Simulation summary

According to DFT-HSE06, a complex of N on the O site and N on the O site (NO–NO) in tetragonal tin monoxide has an Eb for EF at the VBM (> 0 is attractive) of -0.30 eV, an Eb for EF at midgap (> 0 is attractive) of -0.30 eV, an Eb for EF at the CBM (> 0 is attractive) of -0.30 eV and an Eb for neutral pair from neutral constituents (> 0 is attractive) of -0.30 eV.

At the DFT-r2SCAN level, ScS (P63/mmc) shows a daylight transmission at 10 nm thickness of 54 %, a spectral width of the hyperbolic regime of 0.00 eV and a mean imaginary part of the interband dielectric function from 800 to 2500 nm of 38.

According to r2SCAN+U, Ba2LuUO6 (barium lutetium uranium oxide) (I4/m) has an E_hull of 0.0 meV/atom and a crystal density of 8.07 g/cc.

According to DFT-r2SCAN, lutetium carbodiimide (R-3c) (at 300 K) has a constant-volume volumetric heat capacity ρc_v of 1.79 MJ/(m³ K).

According to r2SCAN+rVV10 shifted to the HSE06 gap, TmAgTe2 (P-421m) (remark: 4f levels left out) has a calculated absorption onset energy minus bandgap of 0.56 eV, an energy at which direct absorption first reaches 10 per micrometre of 2.59 eV, a direct-transition absorption coefficient α(589 nm) of 2.5 per μm and an ideal solar cell efficiency for a 0.5 μm thick absorber with direct absorption only of 18.4 %.

At the DFT-PBEsol level, the (105) face of niobium arsenide (I4_1md) shows a γ_surf of 2.18 J/m².

At the DFT-r2SCAN level, NbMnAu2 intermetallic (P4/mmm) shows a d(log moment)/d(log volume) of 0.45 and a bulk modulus (K) of 150 GPa.

According to DFT-r2SCAN, wurtz-kesterite Li2ZnSnS4 has a bulk modulus of 42 GPa.

At the DFT-HSE06 level, LaTi3 intermetallic (Cmmm) (remark: doubtful: it relaxed to a cell whose proportions differ from the given one's by over 8%) shows a ΔHf of 0.46 eV/atom.

At the DFT-PBEsol level, NbCu2 intermetallic (I4/mmm) (on the lattice of NbPt2) shows a lowest zone-centre optic mode frequency (negative when imaginary) of 131.4 cm-1.

At the DFT-r2SCAN level, BaPdCuSn2 intermetallic (I-4m2) shows a density of states at the Fermi level with spin-orbit coupling of 0.52 per eV per atom.

At the DFT-r2SCAN level, Ni9Zn2Ga intermetallic (P4/mmm) shows a reflectance (λ = 450 nm) of 61 %, a reflectance (λ = 550 nm) of 67 %, a reflectance (λ = 633 nm) of 67 % and a reflectance (λ = 650 nm) of 67 %.